Simulation summary

Mn5Si3-type Y5Si3, Pd replacing Y (Pd_Y) (15-fold site), substituted fraction x = 1/20 by DFT (r2SCAN) (remark: doubtful: it includes the strain energy of another functional's geometry) → substitutional energy 1.51 eV
RuV11 [No. 12], Ta replacing vanadium (Ta_V) (site 3 of 5), substituted fraction x = 1/22 by DFT (PBEsol) → substitutional energy 0.33 eV
rock-salt magnesium oxide, Ge replacing Mg (Ge_Mg), substituted fraction x = 1/27 by hybrid DFT (HSE06) (remark: doubtful: it includes the strain energy of another functional's geometry) → substitutional energy 5.92 eV
Al4Pd3Ca2Ge [No. 115], Sr replacing Ca (Sr_Ca), substituted fraction x = 1/8 by hybrid DFT (HSE06) → substitutional energy 0.11 eV
MgZrNi2Bi2 [Fdd2], Ta substituting for Zr, 1 in 4 by PET-MAD-S 1.6+D3(BJ) (machine-learned potential) → substitutional energy 2.14 eV
NbZrPb2O6 [No. 160], Ga replacing Pb (Ga_Pb) (site 1 of 2), substituted fraction x = 1/8 by hybrid DFT (HSE06) → substitutional energy -1.15 eV
Nb5Te4 [No. 87], N replacing Te (N_Te), substituted fraction x = 1/12 by OFR2 (remark: doubtful: it includes the strain energy of another functional's geometry) → substitutional energy 0.28 eV
Ni3Ti-type Pt3Ti, Au replacing Pt (Au_Pt) (site 1 of 2), substituted fraction x = 1/24 by r2SCAN+D3(BJ) (remark: doubtful: it includes the strain energy of another functional's geometry) → substitutional energy 0.99 eV
In7GaAs6Sb2 [Pm], Sn substituting for In (site 6 of 7), 1 in 14 by DFT (PBEsol) (remark: doubtful) → substitutional energy 0.60 eV
AlSc6Mg5 [No. 65], Ag replacing Mg (Ag_Mg) (next to 6 Mg and 8 Sc), substituted fraction x = 1/15 by r2SCAN+D3(BJ) → substitutional energy -0.31 eV
Sn3Se4, Bi replacing Sn (Bi_Sn) (site 1 of 2) in a sheet, substituted fraction x = 1/12 by DFT (r2SCAN) (remark: doubtful: the cells may differ in a second way, such as a distortion that only some of them made, so their differences needn't come from the stated change) → substitutional energy 0.01 eV
Sr5BiAs2 [Fmmm], Ge substituting for As, 1 in 8 by DFT (PBEsol) → substitutional energy 1.48 eV
Pd5ZrAs [No. 123], Mo replacing Zr (Mo_Zr), substituted fraction x = 1/4 by DFT (r2SCAN) → substitutional energy 3.62 eV
Pt2Si3 [No. 194], Ni replacing Pt (Ni_Pt), substituted fraction x = 1/16 by hybrid DFT (HSE06) (remark: doubtful: it includes the strain energy of another functional's geometry) → substitutional energy 0.61 eV
ordered W0.75Mo0.25S1.75Te0.25 [No. 156], Se replacing Te (Se_Te), substituted fraction x = 1/4 by HSE06+D3(BJ) → substitutional energy -1.18 eV
CdGaNO [Pca21], Hg substituting for Ga, 1 in 8 by hybrid DFT (HSE06) → substitutional energy 5.52 eV
In2AuCa [No. 63], Sr replacing Ca (Sr_Ca), substituted fraction x = 1/8 by DFT (r2SCAN) → substitutional energy 0.04 eV
Zn11HfMg [No. 2], Cd replacing Zn (Cd_Zn) (site 5 of 7), substituted fraction x = 1/22 by MS-PBEl (remark: doubtful: it includes the strain energy of another functional's geometry) → substitutional energy 0.37 eV
L12 PdCu3 [Pm-3m], Ir substituting for Cu, 1 in 24 by r2SCAN+D3(BJ)-ATM → substitutional energy 0.96 eV
ScYK2Te4 [No. 10], P replacing Te (P_Te) (next to 3 K, 1 Sc and 2 Y), substituted fraction x = 1/16 by DFT (r2SCAN) (remark: doubtful) → substitutional energy 1.89 eV
Zn4Cd2S3Se3 [No. 6], Au replacing Zn (Au_Zn) (site 1 of 4), substituted fraction x = 1/8 by r2SCAN+D3(BJ) → substitutional energy 2.71 eV
FeLa2LiO6 [No. 148], Ge replacing Fe (Ge_Fe), substituted fraction x = 1/4 by DFT (PBEsol) (remark: not the ground state) → substitutional energy 0.07 eV
Ga3NiSc3Ge2 [No. 157], Pb replacing Ge (Pb_Ge), substituted fraction x = 1/6 by r2SCAN+rVV10 → substitutional energy 1.54 eV
barium metatantalate [No. 12], W replacing Ta (W_Ta), substituted fraction x = 1/12 by DFT (PBEsol) → substitutional energy 3.61 eV